Simulation summary

Within DFT-r2SCAN, tetragonal Mg2BeAsN in P4/mmm is found to have a unit cell volume (Z = 1) of 65.25 Å³.

LiYSiSe4 in P21 was studied in DFT-r2SCAN, where its unit cell volume (Z = 2) equals 350.1 Å³.

rhombohedral LaGdH6 in R-3m was studied in PET-OMat-S (machine-learned potential), where its unit cell volume (hexagonal axes, Z = 3) equals 239.0 Å³.

rhombohedral LuAuPF in R3m was studied in PET-MAD-S 1.6 (machine-learned potential), where its unit cell volume (hexagonal axes, Z = 3) equals 196.3 Å³.

Within MACE-MPA-0 (machine-learned potential), rhombohedral ordered In1.5Al0.5Te3 in R3 is found to have a unit cell volume (hexagonal axes, 30 atoms) of 942.9 Å³ and a volume per atom of 31.43 Å³.

tetragonal MnRh2Ge4 in P4/mmm was studied in DFT-HSE06, where its unit cell volume equals 102.7 Å³ and its number of formula units Z equals 1.

Within r2SCAN+SOC, FrAu3S2 in P-3m1 is found to have a unit cell volume of 184.0 Å³ and a number of formula units Z of 1.

Within DFT-r2SCAN, triclinic K3Fe4(PO4)4 in P1 is found to have a unit cell volume of 410.4 Å³ and a number of atoms in the cell of 27.

cubic Cs2NaFeF6 in Fm-3m was studied in DFT-r2SCAN (remark: doubtful: the cell isn't fully relaxed), where its unit cell volume equals 636.5 Å³ and its number of formula units Z equals 4.

Within r2SCAN+rVV10, tetragonal Ga2HfZrSe2 in P4mm is found to have a unit cell volume of 113.5 Å³, a number of formula units Z of 1 and a volume per atom of 18.92 Å³.

trigonal Ga2C in P-3m1 was studied in DFT-r2SCAN, where its unit cell volume equals 38.58 Å³, its number of formula units Z equals 1 and its volume per atom equals 12.86 Å³.

rhombohedral ordered In0.5Ga0.5N in R3m was studied in optB86b-vdW, where its unit cell volume (hexagonal axes, 12 atoms) equals 163.7 Å³ and its volume per atom equals 13.64 Å³.

Within DFT-r2SCAN, Sc3Pd2Si4 in C2/m is found to have a unit cell volume of 302.4 Å³ and a number of formula units Z of 2.

Within r2SCAN+U, triclinic MnCrF6 in P-1 is found to have a unit cell volume of 95.04 Å³ and a number of formula units Z of 1.

orthorhombic AlSn15O32 in Fmmm was studied in B3LYP, where its unit cell volume (Z = 4) equals 2339 Å³.

chalcopyrite cadmium germanium diarsenide was studied in DFT-r2SCAN, where its unit cell volume (Z = 4) equals 404.9 Å³.

Within r2SCAN+rVV10, monoclinic C13H23ClO in P21 is found to have a unit cell volume (Z = 2) of 599.6 Å³.

trigonal CsCu3Se2 in P-3m1 was studied in DFT-PBE, where its unit cell volume equals 185.9 Å³ and its number of atoms in the cell equals 6.

Zr2InC MAX phase in P63/mmc was studied in r2SCAN, at 300 K with vibrations, where its unit cell volume equals 148.4 Å³ and its number of atoms in the cell equals 8.

kesterite copper zinc tin selenide was studied in PBE0-1/3, where its unit cell volume equals 372.0 Å³, its number of formula units Z equals 2 and its volume per atom equals 23.25 Å³.

monoclinic Ni2GeSi in P21 was studied in DFT-r2SCAN, where its unit cell volume equals 95.65 Å³ and its number of formula units Z equals 2.

monoclinic Ga3AsTe2Se in Cm was studied in rev-vdW-DF2, where its unit cell volume (14 atoms) equals 388.1 Å³.

orthorhombic W3Ge2Si4 in Fmm2 was studied in DFT-PBEsol, where its unit cell volume equals 500.0 Å³ and its number of formula units Z equals 4.

Fe4Co6MnPdNi4 in Fmmm was studied in DFT-r2SCAN, where its unit cell volume (Z = 4) equals 734.5 Å³.

Within DFT-PBEsol, tetragonal Ti5CN4 in I4/m is found to have a unit cell volume (20 atoms) of 188.1 Å³.

rhombohedral Sr2InRh3O8 in R3m was studied in PBE0-1/3, where its unit cell volume (hexagonal axes) equals 584.3 Å³ and its number of formula units Z equals 3.

HgHfPd in P4/nmm was studied in HSEsol, where its unit cell volume (6 atoms) equals 111.8 Å³.

monoclinic Sc2TaBC in C2 was studied in r2SCAN+D3(BJ)-ATM, where its unit cell volume equals 305.5 Å³ and its number of atoms in the cell equals 20.

Within DFT-r2SCAN, rhombohedral CaLaNb2O6 in R32 is found to have a unit cell volume (hexagonal axes, Z = 3) of 384.7 Å³.

ZnTa3B8 in P6/mmm was studied in DFT-r2SCAN, where its unit cell volume (12 atoms) equals 111.4 Å³.

triclinic NaMnSbO3 in P-1 was studied in r2SCAN+U, where its unit cell volume equals 199.2 Å³, its number of atoms in the cell equals 12 and its volume per atom equals 16.60 Å³.

rhombohedral NaPd2H2 in R-3m was studied in DFT-r2SCAN, where its unit cell volume (hexagonal axes, Z = 3) equals 166.8 Å³.